Q: What does r2SCAN+rVV10 give for amorphous La0.66Zr0.34O1.67 (remark: a learned potential made the glass)?
A: The S_vib at T = 300 K is 2.89 k_B per atom and the vibrational zero-point energy is 54.9 meV/atom.

Q: What does DFT-r2SCAN give for Fe0.75Hf0.1B0.15 glass (remark: a learned potential made the glass)?
A: The S_vib at T = 300 K is 3.34 k_B per atom and the vibrational zero-point energy is 43.6 meV/atom.